Calculated properties

| crystal | space group | functional | unit-cell volume [Å³] | number of formula units Z | volume per atom [Å³] |
|---|---|---|---|---|---|
| BaCu(PO4)Cl | P212121 | r2SCAN | 500.5 | 4 | 15.64 |